DFT results

crystal & symmetry & method & result \\
\hline
KCoGaF$_6$ & P312 & DFT-PBEsol & conventional cell volume 136.9 Å³; number of formula units Z 1 \\
Ti$_2$ZrRuN$_4$ & P$\bar{6}$m2 & DFT-r2SCAN & cell volume V (8 atoms) 83.94 Å³ \\
gadolinium scandium oxide & P3m1 & MACE-MPA-0 (machine-learned potential) & unit-cell volume 64.87 Å³; number of formula units Z 1; volume per atom 12.97 Å³ \\
CdHg$_3$Te$_4$ & R3m & DFT-r2SCAN & unit cell volume (hexagonal axes, 24 atoms) 852.2 Å³ \\
Sb4N3F3 & C2/m & PET-MAD-S 1.6 (machine-learned potential) & cell volume 312.7 Å³; number of atoms in the cell 20 \\
CaGeP$_2$ & I$\bar{4}$2d & DFT-r2SCAN & cell volume 368.9 Å³; number of formula units Z 4 \\
PbFCl-type PbFI & - & vdW-DF-cx & unit-cell volume (Z = 2) 156.4 Å³ \\
Sn$_4$PbSe$_5$ & I4/m & PET-MAD-S 1.6 (machine-learned potential) & unit cell volume 557.5 Å³; number of atoms in the cell 20 \\